Computed values

formula & symmetry & case & method & remark & result \\
\hline
sapphire (aluminum(III) oxide) & - & C substitutional on O next to an interstitial Cu atom & HSE06 & C_O–Cu_i(+5) can rearrange into a lower defect; C_O–Cu_i(+5) may not be converged; the host may rearrange around C_O–Cu_i(+5); a level of C_O–Cu_i may be missing & E_bind (isolated defects minus complex) for (C(O)-Cuᵢ)⁺⁵ formed from C(O)⁺³ + Cuᵢ⁺² -0.88 eV \\
monoclinic ZrO2 & P21/c & N on O's site next to interstitial F & HSE06 & N_O–F_i(+3) can rearrange into a lower defect; the host may rearrange around N_O–F_i(+3); N_O–F_i can rearrange into a lower defect; F_i can rearrange into a lower defect & E_bind (isolated defects minus complex) for (N(O)-Fᵢ)⁺³ formed from N(O)⁺⁴ + Fᵢ⁻¹ 2.26 eV \\
monoclinic hafnium(IV) oxide & - & C substitutional on O next to an interstitial Li atom & r2SCAN & C_O–Li_i(+5) may not be converged & E_bind (isolated defects minus complex) for (C(O)-Liᵢ)⁺⁵ formed from C(O)⁺⁴ + Liᵢ⁺¹ -0.46 eV \\
diamond cubic elemental silicon & Fd3̄m, no. 227 & substitutional Zn next to an interstitial Fe atom & HSE06 & - & E_bind (isolated defects minus complex) for Fermi energy at the valence band edge 1.13 eV; E_bind (isolated defects minus complex) for Fermi energy at mid-gap 1.44 eV; E_bind (isolated defects minus complex) for Fermi energy at the conduction band edge 0.88 eV; E_bind (isolated defects minus complex) for neutral defects 1.86 eV \\
monoclinic gallium sesquioxide & - & Be substitutional on Ga next to a Be substitutional on Ga & HSE06 & the host may rearrange around Be_Ga–Be_Ga(+2) & E_bind (isolated defects minus complex) for (Be(Ga)-Be(Ga))⁺² formed from Be(Ga)⁺¹ + Be(Ga)⁺¹ 0.32 eV \\
hafnium zirconate & Pc, no. 7 & F substitutional on O next to a vacancy on the O sublattice, an ordered alloy & HSE06 & - & E_bind (isolated defects minus complex) for (F(O)-V(O))⁺³ formed from F(O)⁺¹ + V(O)⁺² -0.24 eV; E_bind (isolated defects minus complex) for (F(O)-V(O))⁺² formed from F(O)⁺¹ + V(O)⁺¹ -0.13 eV; E_bind (isolated defects minus complex) for (F(O)-V(O))⁺¹ formed from F(O)⁺¹ + V(O)⁰ 0.05 eV; E_bind (isolated defects minus complex) for (F(O)-V(O))⁰ formed from F(O)⁺¹ + V(O)⁻¹ 0.22 eV; E_bind (isolated defects minus complex) for (F(O)-V(O))⁻³ formed from F(O)⁻¹ + V(O)⁻² 0.80 eV \\
4H-carborundum & - & Be substitutional on Si next to a N substitutional on C & HSE06 & - & E_bind (isolated defects minus complex) for (Be(Si)-N(C))⁰ formed from Be(Si)⁻¹ + N(C)⁺¹ 1.17 eV; E_bind (isolated defects minus complex) for (Be(Si)-N(C))⁻¹ formed from Be(Si)⁻² + N(C)⁺¹ 1.81 eV \\
alpha-quartz germanium(IV) oxide & - & F substitutional on O next to an Y substitutional on Ge & HSE06 & Y_Ge can rearrange into a lower defect & E_bind (isolated defects minus complex) for Fermi energy at mid-gap 1.96 eV; E_bind (isolated defects minus complex) for Fermi energy at the conduction band edge 0.20 eV; E_bind (isolated defects minus complex) for neutral defects 4.90 eV \\
Si2N2O & Cmc21 & O on N's site next to a vacancy of Si & PBE0 & O_N–v_Si(-3) may not be converged; O_N–v_Si can rearrange into a lower defect; v_Si(-4) may not be converged; v_Si can rearrange into a lower defect & E_bind (isolated defects minus complex) for (O(N)-V(Si))⁻³ formed from O(N)⁺¹ + V(Si)⁻⁴ 5.53 eV \\
bixbyite diindium trioxide & - & Mg substitutional on In next to a vacancy on the O sublattice & HSE06 & - & E_bind (isolated defects minus complex) for Fermi energy at mid-gap 1.09 eV; E_bind (isolated defects minus complex) for Fermi energy at the conduction band edge 1.01 eV; E_bind (isolated defects minus complex) for neutral defects 2.85 eV \\
α-quartz silicon(IV) oxide & - & B substitutional on Si next to a Mg substitutional on Si & HSE06 & the host may rearrange around B_Si–Mg_Si(+2); the host may rearrange around Mg_Si(+1); a lower state of Mg_Si(+1) may be missing & E_bind (isolated defects minus complex) for (B(Si)-Mg(Si))⁺² formed from B(Si)⁺¹ + Mg(Si)⁺¹ 1.72 eV \\
C-type scandium sesquioxide & - & oxygen divacancy & HSE06 & - & E_bind (isolated defects minus complex) for Fermi level at the host's own trapped hole's level -0.80 eV; E_bind (isolated defects minus complex) for Fermi energy at mid-gap -0.80 eV; E_bind (isolated defects minus complex) for Fermi energy at the conduction band edge 0.12 eV; E_bind (isolated defects minus complex) for neutral defects 0.17 eV \\